First-principles data

LAK gives AuCu3-type TmIn3 a cell volume (Z = 1) of 101.7 Å³ and a volume per atom of 25.42 Å³.